Computed values

Compound, Symmetry, Functional, Unit cell volume (7 atoms) [Å³]
Ca3AsIBr2, "P4/mmm, tetragonal", B1WC, 212.9